At the r²SCAN with HSE06 band edges level, a Be vacancy in wurtzite BeSe (at the defect's most favorable μ limit) (remark: further charges may be stable) shows a formation energy (EF = Eg/2) of -0.03 eV.